DFT results

r2SCAN gives tetragonal Ir₃InGa₂ [#123] an absorption of a small sphere in water (400 to 700 nm) of 16 μm²/μm³ and an absorption of a small sphere in water (700 to 1350 nm) of 7.7 μm²/μm³.
r2SCAN+rVV10 shifted to the HSE06 gap predicts that triclinic ZnHPO₄·H₂O [#2] has a refractive index at 589 nm (at 54° from a) of 1.60, a refractive index at 589 nm (at 48° from a) of 1.61 and a refractive index at 589 nm (at 38° from b) of 1.61.
r2SCAN+U predicts that triclinic SrCo₂(AsO₄)₂ [#2] has a nearest neighbours (As–O) of 1.66 Å, a nearest neighbours (Co–O) of 2.01 Å and a nearest neighbours (Sr–O) of 2.53 Å.
r2SCAN+U shifted to the HSE06 gap gives FePtGaO6 [P-31c] a calculated onset above band gap of 0.06 eV, an onset of direct absorption at 10 per μm of 0.63 eV, a direct absorption at 589 nm of 29 per μm and an efficiency of an ideal solar cell 0.5 μm thick by direct absorption of 16.5 %.
LDA (VWN) gives ScPd3B [Pm-3m] a calculated band gap of 0.0 eV.
r2SCAN+U+rVV10 predicts that triclinic CuTa₂F₁₂ [#2] has an other spins edge below the valence band top of 0.63 eV and an other spins edge above the conduction band bottom of 2.50 eV.
r2SCAN predicts that tetragonal CoNiGa₂ [#123] has a colour CIELAB (L*) of 70, a colour CIELAB (a*) of 2, a colour CIELAB (b*) of -2 and a colour CIELAB (C*) of 3.
r2SCAN+U predicts that CsRbMnF5 [Pmmm] has a mean Bader basin volume (Cs) of 34.7 Å³, a mean Bader basin volume (Rb) of 25.6 Å³, a mean Bader basin volume (Mn) of 7.4 Å³ and a mean Bader basin volume (F) of 15.5 Å³.
r2SCAN+rVV10 gives NbTe₄(110) (P4/mcc) deposited on Nb₂Se(100) (C2/m) a work of separation of 1.30 J/m², a shortest distance across of 2.77 Å and a contact potential of -0.05 eV.
r2SCAN predicts that tetragonal NbZn₁₂ [#139] (remark: metallic, and in good metals electrons carry most of the heat) has a bulk over shear modulus of 1.76, a longitudinal sound speed of 5.02 km/s, a transverse sound speed of 2.85 km/s, a mean sound speed of 3.17 km/s, a Debye temperature of 390 K and a minimum lattice thermal conductivity of 1.0 W/(m K).
mBJ gives orthorhombic Zr₂SiGeO₈ [#51] a calculated band gap of 2.8 eV.
PET-OMAD-S (machine-learned potential) gives orthorhombic MoSi₂ [#63] a lowest optical phonon at the zone centre (negative if imaginary) of 146.9 cm⁻¹.